Simulation summary

compound; space group; method; remark; result
strontium manganese copper arsenide Sr3Mn2Cu2As4; Immm; DFT-r2SCAN; -; "cell volume 493.0 Å³; number of formula units Z 2"
ullmannite-type NiSbSe; -; DFT-r2SCAN; -; "unit cell volume 227.2 Å³; number of atoms in the cell 12"
FeF2 (iron(II) fluoride); C2/m; PBE+U; -; "cell volume V 231.1 Å³; number of formula units Z 6"
lanthanum sulfide La7S; Cmcm; DFT-r2SCAN; -; cell volume (32 atoms) 1117 Å³
BaHg2As2; I4/mmm; DFT-PBEsol; -; unit cell volume (10 atoms) 254.5 Å³
ordered InAs0.2Sb0.8; I-4; DFT-PBEsol; -; "unit-cell volume (20 atoms) 665.1 Å³; volume per atom 33.26 Å³"
intermetallic Mn2AuZn; P4/mmm; DFT-PBE; not the ground state; "unit-cell volume (4 atoms) 61.66 Å³; volume per atom 15.41 Å³"
intermetallic CoCu; C2/m; DFT-PBE; -; "cell volume V 137.5 Å³; number of formula units Z 6"
K2ThOs4Si2P2; I4/mmm; DFT-r2SCAN; -; "volume of the unit cell 431.9 Å³; number of formula units Z 2"
Lu2AsBi; R-3m; DFT-HSE06; -; "unit cell volume (hexagonal axes) 316.7 Å³; number of formula units Z 3"
Cu3Zn(OH)6Cl2; R-3m; DFT-r2SCAN; -; "volume of the unit cell (hexagonal axes) 567.5 Å³; number of atoms in the cell 54"
Ga7P3As2Sb2; R3m; DFT-r2SCAN; -; "conventional cell volume (hexagonal axes, 42 atoms) 978.9 Å³; volume per atom 23.31 Å³"
ZnTiCSe; Pmm2; DFT-PBE; -; "conventional cell volume 70.74 Å³; number of formula units Z 1; volume per atom 17.69 Å³"
lanthanum bismuth oxide La4Bi2O; I4mm; r²SCAN+rVV10; -; unit-cell volume (14 atoms) 415.8 Å³
PbCdS2O6; Pm; MACE-MPA-0 (machine-learned potential); -; "cell volume (Z = 1) 147.8 Å³; volume per atom 14.78 Å³"
cesium lithium niobium telluride Cs2LiNbTe4; Fddd; r²SCAN+rVV10; -; "cell volume 2596 Å³; number of atoms in the cell 64"